First-principles data

HISS run on LaNiAl4Ge2 (R-3m) finished: density of states within about 0.4 eV of the Fermi level = 0.173 states/eV per atom
DFT (PBEsol) run on L12-ordered CrPt3, Ge at the Pt position, Ge doping level: 4.17% finished: density of states within about 0.4 eV of the Fermi level = 0.958 states/eV per atom, spin polarisation near the Fermi level = 66.97 %, net spin moment of the cell = 23.19 μB, largest spin moment on one atom = 2.874 μB
r2SCAN meta-GGA run on O11Sr4Ti4 (Amm2) finished: density of states within about 0.4 eV of the Fermi level = 0.247 states/eV per atom, spin polarisation near the Fermi level = 30.24 %, largest spin moment on one atom = 0.378 μB
MS-B86bl run on AuRuTi2 (P4/mmm) finished: density of states within about 0.4 eV of the Fermi level = 0.900 states/eV per atom
DFT-LDA run on AgIn2Mg9 (P4/mmm), neutral Ag-on-In antisite defect, periodic cell with 48 atoms finished: density of states within about 0.4 eV of the Fermi level = 0.394 states/eV per atom
DFT (PBEsol) run on O4PdPtRb2 (C2), Amm2 ordering (remark: doubtful: it relaxed to a cell whose proportions differ from the given one's by over 8%) finished: density of states within about 0.4 eV of the Fermi level = 0.711 states/eV per atom
LAK run on AgBr3ClRb2 (Amm2), Se at the Cl position, Se doping level: 25% finished: density of states within about 0.4 eV of the Fermi level = 0.380 states/eV per atom
optB86b-vdW run on CrB-type SiY (Cmcm) finished: density of states within about 0.4 eV of the Fermi level = 0.553 states/eV per atom
r²SCAN+SOC run on C3Hf2Nb2 (P-1), neutral C-site vacancy (next to 3 Hf and 3 Nb), periodic cell with 35 atoms finished: density of states within about 0.4 eV of the Fermi level = 0.355 states/eV per atom
DFT (PBEsol) run on C4MoNTi4 (R-3m) finished: density of states within about 0.4 eV of the Fermi level = 0.332 states/eV per atom
r2SCAN meta-GGA run on C2NOZr4 (Cmmm) finished: density of states within about 0.4 eV of the Fermi level = 0.271 states/eV per atom
r2SCAN meta-GGA run on Cu2MgO3 (Pmmn) finished: density of states within about 0.4 eV of the Fermi level = 0.350 states/eV per atom
HSE12s run on Se5Te3Ti2Zr2 (P1), neutral Ti-site vacancy, periodic cell with 36 atoms finished: density of states within about 0.4 eV of the Fermi level = 0.228 states/eV per atom
r2SCAN meta-GGA run on AuPt (P4/nmm), neutral Pt-site vacancy, periodic cell with 36 atoms finished: density of states within about 0.4 eV of the Fermi level = 0.790 states/eV per atom
vdW-DF3-opt2 run on Ta2V3W (R-3m), neutral vanadium-site vacancy, periodic cell with 24 atoms finished: density of states within about 0.4 eV of the Fermi level = 0.876 states/eV per atom
HSE06 hybrid DFT run on B2Pt3 (R-3c) finished: density of states within about 0.4 eV of the Fermi level = 0.116 states/eV per atom
r²SCAN-L run on AlB2Cu2 (Cmmm) finished: density of states within about 0.4 eV of the Fermi level = 0.295 states/eV per atom
r2SCAN meta-GGA run on Mg2Pd2Ag3Au9 (C2) finished: density of states within about 0.4 eV of the Fermi level = 0.317 states/eV per atom, energy of mixing from MgPdAu6 and MgPdAg6 in the I4/mmm structure = -15.78 meV/atom
DFT (PBEsol) run on Au3Ga4Mg2Sr2Zn (Cm) (remark: doubtful) finished: density of states within about 0.4 eV of the Fermi level = 0.359 states/eV per atom
DFT (PBEsol) run on Ca3GaZn2 (P-3m1), -0.5% biaxial strain parallel to (10-10) finished: density of states within about 0.4 eV of the Fermi level = 0.566 states/eV per atom, energy relative to the unstrained cell = 0.416 meV/atom, mean in-plane stress, positive in tension = -0.410 GPa
r²SCAN+rVV10 run on CoGa4RuSc3 (P3) finished: density of states within about 0.4 eV of the Fermi level = 0.515 states/eV per atom
DFT (PBEsol) run on Ca2Ir2Ag (Immm) finished: density of states within about 0.4 eV of the Fermi level = 0.557 states/eV per atom, highest zone-centre vibration of the computed cell = 234.2 cm⁻¹
AM05 run on Ba4GeP (P4/mmm), Cl substituting for P, 1 in 4 finished: density of states within about 0.4 eV of the Fermi level = 0.689 states/eV per atom
r2SCAN meta-GGA run on ScSe (P63/mmc) finished: density of states within about 0.4 eV of the Fermi level = 0.495 states/eV per atom